Calculated properties

With r2SCAN, we obtain for RbNbO3 [P4mm, No. 99] a unit cell volume (Z = 1) of 81.20 Å³.

With r2SCAN, we obtain for MnFeNi5Ga [Amm2, No. 38] (remark: doubtful) a conventional cell volume of 183.6 Å³ and a number of formula units Z of 2.

Calculations on Th2SiGeSe2 [Immm] with HISS yield a unit-cell volume (12 atoms) of 283.7 Å³.

With HSE06, we obtain for MgTiO3 [Cmcm, No. 63] a unit cell volume of 191.8 Å³ and a number of formula units Z of 4.

Calculations on SnWMoSeS5 [Cm, No. 8] with r²SCAN+D3(BJ) yield a volume of the conventional unit cell (18 atoms) of 362.9 Å³ and a volume per atom of 20.16 Å³.

With PBEsol, we obtain for ZrTi5 [Cmmm, No. 65] a cell volume V (12 atoms) of 209.8 Å³ and a volume per atom of 17.49 Å³.

Calculations on Ga2SbPAs2 [Imm2] with r2SCAN yield a unit cell volume (12 atoms) of 304.8 Å³.

With MS-B86bl, we obtain for Lu2NiZn [Amm2, No. 38] a unit cell volume of 159.0 Å³ and a number of formula units Z of 2.

Calculations on TiZr2Cu [P4mm, No. 99] with LAK yield a conventional cell volume (4 atoms) of 78.84 Å³.

Calculations on A15 Mo3Sn with PBEsol yield a unit cell volume (Z = 2) of 129.8 Å³.

With PBE, we obtain for CaBrCl [Cmmm, No. 65] a unit cell volume of 380.6 Å³ and a number of formula units Z of 4.

Calculations on MoIr2 [Cmcm] with PBEsol yield a unit cell volume of 171.9 Å³, a number of formula units Z of 4 and a volume per atom of 14.32 Å³.

With r²SCAN+rVV10+SOC, we obtain for PbGe7 [I-42m, No. 121] a conventional cell volume (16 atoms) of 391.6 Å³.

Calculations on CsOsH2Br8 [P-1, No. 2] with r²SCAN+rVV10 yield a conventional cell volume (12 atoms) of 336.6 Å³.

With HSE06, we obtain for Zn8TeSe7 [F-43m, No. 216] a cell volume of 1528 Å³ and a number of formula units Z of 4.

With r2SCAN, we obtain for ScPdSn [P-62c, No. 190] a cell volume V of 349.4 Å³ and a number of formula units Z of 6.

Calculations on Cs2ThF6 [P-62m, No. 189] with SevenNet-0 (machine-learned potential) yield a cell volume (Z = 1) of 180.5 Å³.

With r²SCAN+D3(BJ), we obtain for Na2AcYTe2S2 [P2/m] a unit cell volume (8 atoms) of 239.3 Å³.

With PBE, we obtain for Si2GeSn [P3m1] a volume of the conventional unit cell of 99.92 Å³ and a number of formula units Z of 1.

With PBE, we obtain for MgSnF6 [R-3, No. 148] a conventional cell volume (hexagonal axes) of 358.8 Å³, a number of atoms in the cell of 24 and a volume per atom of 14.95 Å³.

With r2SCAN, we obtain for Nb4Au [Fmmm, No. 69] a unit-cell volume of 355.6 Å³ and a number of atoms in the cell of 20.

With r2SCAN, we obtain for Y7Rh2S2 [Imm2, No. 44] a volume of the conventional unit cell of 530.2 Å³ and a number of atoms in the cell of 22.

With r²SCAN0, we obtain for chalcopyrite ZnSiAs2 a unit cell volume of 340.2 Å³ and a number of atoms in the cell of 16.

Calculations on Ti3Si5C8 [P-4, No. 81] with rSCAN yield a volume of the unit cell of 181.3 Å³ and a number of formula units Z of 1.

With HSE06, we obtain for Ta2ReMn [Pmma, No. 51] a unit cell volume (Z = 2) of 121.8 Å³.

With PET-OMat-S (machine-learned potential), we obtain for Ca2ZnBi2 [Ibam, No. 72] a volume of the unit cell of 614.1 Å³ and a number of atoms in the cell of 20.

Calculations on SmVO4 [I41/amd] with HSE06 yield a unit cell volume (24 atoms) of 335.8 Å³.

With rigid-ion Morse (force field), we obtain for 2H-CuAlO2 a unit cell volume (Z = 2) of 78.72 Å³.

With mBEEF, we obtain for TiNb3Si2 [Fmm2, No. 42] a unit-cell volume (Z = 4) of 378.9 Å³.

Calculations on ZnO [I4/m] with MS1 yield a unit-cell volume of 229.0 Å³ and a number of formula units Z of 8.

Calculations on CaMn2PdO6 [Cmmm, No. 65] with r²SCAN+U yield a volume of the conventional unit cell (Z = 2) of 214.0 Å³.

Calculations on C6H6BIO2 [P-1, No. 2] with r²SCAN+D3(BJ) yield a volume of the conventional unit cell of 375.1 Å³, a number of atoms in the cell of 32 and a volume per atom of 11.72 Å³.